Crystal  Space group  Method  Remark  Effective mass of electrons [m_0]
tetragonal O8PaSi2Th  I-4m2  r2SCAN  -  28.00
monoclinic Cd3MgS3Se  Cm  r2SCAN  -  0.18
rhombohedral OPt3S5  R3  LDA  doubtful  0.35
triclinic MgO6V2Zr  P1  r2SCAN+U  -  20.00
ReSe2Cl12  Fdd2  r2SCAN+rVV10  -  13.00
triclinic C14H13BrN2PdS  P-1  r2SCAN+rVV10  -  12.00
triclinic C7H10N2O2  P-1  r2SCAN+rVV10  -  20.00
monoclinic BaFeO6Po  C2  r2SCAN+U  -  2.30